DFT results

[DFT-PBEsol] KPbTlBr₆ (P312): G_H = 3.65 GPa, Hill Young's modulus E_H = 9.91 GPa, stiffness matrix element C11 = 21.95 GPa, stiffness matrix element C12 = 14.87 GPa, stiffness matrix element C13 = 7.96 GPa
[N12] Tl₂MnSnS₄ (I4̄2m): total magnetic moment per atom = 0.0 μB per atom
[r2SCAN+rVV10] Dy(OH)₂Cl (P2₁/m): maximum phonon frequency = 3729 1/cm, highest zone-center longitudinal optical phonon frequency = 3729 1/cm, first moment of the normalized phonon density of states = 742 1/cm, Debye temperature Θ_D based on the mean phonon frequency ⟨ω⟩ = 1424 K, largest phonon DOS gap = 2834 1/cm, zero-point energy correction = 138.0 meV/atom
[DFT-PBEsol] Ni3In (P63/mmc), +1.5% biaxial strain in the (11-20) plane (remark: without LO-TO splitting): ω_max(Γ) = 263 1/cm